Simulation summary

At the BLYP level, AuGa (P21/m) (remark: doubtful) shows a mean Fermi velocity of 9.227 10⁵ m/s. At the rev-vdW-DF2 level, WPt2 (I4/mmm) (remark: doubtful) shows a mean Fermi velocity of 2.261 10⁵ m/s. At the r²SCAN level, ordered InAs0.5P0.5 (P4/mmm) (remark: doubtful) shows a mean Fermi velocity of 6.347 10⁵ m/s. At the LDA+SOC level, NbHfC2 (R-3m) (+3% biaxial strain in the (11-20) plane) shows a mean Fermi velocity of 5.880 10⁵ m/s. According to SCAN, Ga2SbSe (P4/mmm) (remark: doubtful) has a mean Fermi velocity of 9.624 10⁵ m/s. At the LDA level, HfTiRu2 (Fm-3m) (+2.4% biaxial strain in the (001) plane, other dimensions held) (remark: doubtful) shows a mean Fermi velocity of 4.149 10⁵ m/s. According to HSE06, alpha-Hg (R-3m) (remark: doubtful) has a mean Fermi velocity of 14.78 10⁵ m/s. At the PBEsol level, GaCu2Si (P4/mmm) (remark: doubtful) shows a mean Fermi velocity of 8.936 10⁵ m/s.